Compound  Symmetry  Method  Result
TaTiF  Cm  r2SCAN+rVV10  interband contribution to ε2 at 3 eV 11; interband contribution to ε2 at 5 eV 8.0
Au2RhMg8  C2/m  DFT-r2SCAN  interband contribution to ε2 at 3 eV 7.5; interband contribution to ε2 at 5 eV 3.2
Pt7PdSi2  I4/mmm  DFT-r2SCAN  interband contribution to ε2 at 0.5 eV 93; interband contribution to ε2 at 0.75 eV 58; interband contribution to ε2 at 1 eV 39; interband contribution to ε2 at 1.25 eV 29; interband contribution to ε2 at 1.5 eV 26; interband contribution to ε2 at 2 eV 17
GaNi2Mg3  Fd-3m  DFT-r2SCAN  interband contribution to ε2 at 0.5 eV 71; interband contribution to ε2 at 0.75 eV 28; interband contribution to ε2 at 1 eV 23; interband contribution to ε2 at 1.25 eV 29; interband contribution to ε2 at 1.5 eV 31; interband contribution to ε2 at 2 eV 26
Zn3AgCa2  Cm  DFT-r2SCAN  interband contribution to ε2 at 3 eV 6.7; interband contribution to ε2 at 5 eV 3.5
Ni2SbSe2  P6_3/mmc  r2SCAN+rVV10  interband contribution to ε2 at 3 eV 14; interband contribution to ε2 at 5 eV 8.9
Ba2MgIn3  Cm  DFT-r2SCAN  interband contribution to ε2 at 0.5 eV 27; interband contribution to ε2 at 0.75 eV 17; interband contribution to ε2 at 1 eV 20; interband contribution to ε2 at 1.25 eV 23; interband contribution to ε2 at 1.5 eV 28; interband contribution to ε2 at 2 eV 23
Ga10PtLa2  I4/mmm  DFT-r2SCAN  interband contribution to ε2 at 0.5 eV 96; interband contribution to ε2 at 0.75 eV 55; interband contribution to ε2 at 1 eV 36; interband contribution to ε2 at 1.25 eV 31; interband contribution to ε2 at 1.5 eV 31; interband contribution to ε2 at 2 eV 29
Au4Ag4Mg  I4/mmm  DFT-r2SCAN  interband contribution to ε2 at 0.5 eV 71; interband contribution to ε2 at 0.75 eV 50; interband contribution to ε2 at 1 eV 23; interband contribution to ε2 at 1.25 eV 11; interband contribution to ε2 at 1.5 eV 6.6; interband contribution to ε2 at 2 eV 3.4
GaNi4Sc2Si3  P-4m2  DFT-r2SCAN  interband contribution to ε2 at 3 eV 13; interband contribution to ε2 at 5 eV 7.6
Pd3Sr4Ge  Pmm2  DFT-r2SCAN  interband contribution to ε2 at 3 eV 9.0; interband contribution to ε2 at 5 eV 3.8
titanium trialuminide  I4/mmm  DFT-r2SCAN  interband contribution to ε2 at 3 eV 19; interband contribution to ε2 at 5 eV 19
Pd4YP2  Cmmm  DFT-r2SCAN  interband contribution to ε2 at 0.5 eV 61; interband contribution to ε2 at 0.75 eV 46; interband contribution to ε2 at 1 eV 30; interband contribution to ε2 at 1.25 eV 27; interband contribution to ε2 at 1.5 eV 21; interband contribution to ε2 at 2 eV 15
Sc3BiTe2  I4/mmm  r2SCAN+rVV10  interband contribution to ε2 at 0.5 eV 8.0; interband contribution to ε2 at 0.75 eV 5.0; interband contribution to ε2 at 1 eV 5.3; interband contribution to ε2 at 1.25 eV 6.5; interband contribution to ε2 at 1.5 eV 7.4; interband contribution to ε2 at 2 eV 7.3
CaMgZn17  R3m  DFT-r2SCAN  interband contribution to ε2 at 0.5 eV 189; interband contribution to ε2 at 0.75 eV 101; interband contribution to ε2 at 1 eV 53; interband contribution to ε2 at 1.25 eV 38; interband contribution to ε2 at 1.5 eV 38; interband contribution to ε2 at 2 eV 34
CaMgCu2Si2  P-3m1  DFT-r2SCAN  interband contribution to ε2 at 0.5 eV 40; interband contribution to ε2 at 0.75 eV 19; interband contribution to ε2 at 1 eV 13; interband contribution to ε2 at 1.25 eV 13; interband contribution to ε2 at 1.5 eV 14; interband contribution to ε2 at 2 eV 6.4
Pd5ZrGe  P4/mmm  DFT-r2SCAN  interband contribution to ε2 at 3 eV 15; interband contribution to ε2 at 5 eV 9.3
Ca3Ni2Rh2As4  P-3m1  DFT-r2SCAN  interband contribution to ε2 at 0.5 eV 32; interband contribution to ε2 at 0.75 eV 40; interband contribution to ε2 at 1 eV 15; interband contribution to ε2 at 1.25 eV 6.1; interband contribution to ε2 at 1.5 eV 8.5; interband contribution to ε2 at 2 eV 12
Ni2AlSi  P63/mmc  DFT-r2SCAN  interband contribution to ε2 at 0.5 eV 18; interband contribution to ε2 at 0.75 eV 5.4; interband contribution to ε2 at 1 eV 6.3; interband contribution to ε2 at 1.25 eV 12; interband contribution to ε2 at 1.5 eV 15; interband contribution to ε2 at 2 eV 17
ordered ScPdGa1.5Al0.5  Cm  DFT-r2SCAN  interband contribution to ε2 at 0.5 eV 44; interband contribution to ε2 at 0.75 eV 27; interband contribution to ε2 at 1 eV 30; interband contribution to ε2 at 1.25 eV 31; interband contribution to ε2 at 1.5 eV 24; interband contribution to ε2 at 2 eV 19
CuNi4Sc5  P4/mmm  DFT-r2SCAN  interband contribution to ε2 at 0.5 eV 24; interband contribution to ε2 at 0.75 eV 18; interband contribution to ε2 at 1 eV 16; interband contribution to ε2 at 1.25 eV 8.3; interband contribution to ε2 at 1.5 eV 6.0; interband contribution to ε2 at 2 eV 5.7
SnAs2  Pa-3  r2SCAN+rVV10  interband contribution to ε2 at 3 eV 20; interband contribution to ε2 at 5 eV 12
Ti3MnCu2Al3  P-62m  DFT-r2SCAN  interband contribution to ε2 at 0.5 eV 35; interband contribution to ε2 at 0.75 eV 27; interband contribution to ε2 at 1 eV 29; interband contribution to ε2 at 1.25 eV 31; interband contribution to ε2 at 1.5 eV 33; interband contribution to ε2 at 2 eV 27
La4AgGeO  Cmcm  DFT-r2SCAN  interband contribution to ε2 at 0.5 eV 51; interband contribution to ε2 at 0.75 eV 36; interband contribution to ε2 at 1 eV 26; interband contribution to ε2 at 1.25 eV 23; interband contribution to ε2 at 1.5 eV 24; interband contribution to ε2 at 2 eV 12
Ga3Mg9La  C2/m  DFT-r2SCAN  interband contribution to ε2 at 0.5 eV 107; interband contribution to ε2 at 0.75 eV 76; interband contribution to ε2 at 1 eV 64; interband contribution to ε2 at 1.25 eV 51; interband contribution to ε2 at 1.5 eV 40; interband contribution to ε2 at 2 eV 23
Rh2NiFe  P4/mmm  DFT-r2SCAN  interband contribution to ε2 at 3 eV 16; interband contribution to ε2 at 5 eV 5.9
SnPdRhHf  F-43m  DFT-r2SCAN  interband contribution to ε2 at 0.5 eV 31; interband contribution to ε2 at 0.75 eV 28; interband contribution to ε2 at 1 eV 22; interband contribution to ε2 at 1.25 eV 26; interband contribution to ε2 at 1.5 eV 16; interband contribution to ε2 at 2 eV 12
Pt3Er5  P6_3/mcm  DFT-r2SCAN  interband contribution to ε2 at 3 eV 9.0; interband contribution to ε2 at 5 eV 8.6
Sn3VLa  P6_3/mmc  DFT-r2SCAN  interband contribution to ε2 at 3 eV 18; interband contribution to ε2 at 5 eV 8.5
LaSn2Se4  Cmcm  r2SCAN+rVV10  interband contribution to ε2 at 3 eV 13; interband contribution to ε2 at 5 eV 9.3
PtTi3C  R-3c  DFT-r2SCAN  interband contribution to ε2 at 3 eV 18; interband contribution to ε2 at 5 eV 10
LaYCu2Ga2  P-3m1  DFT-r2SCAN  interband contribution to ε2 at 0.5 eV 63; interband contribution to ε2 at 0.75 eV 43; interband contribution to ε2 at 1 eV 25; interband contribution to ε2 at 1.25 eV 23; interband contribution to ε2 at 1.5 eV 23; interband contribution to ε2 at 2 eV 11